First-principles data

The (01-12) facet of C8CePa4Y3 (space group R-3m, rhombohedral) was studied in RPBE, where its energy of nitrogen adsorption with the revised Perdew–Burke–Ernzerhof (RPBE) functional equals -1.27 eV.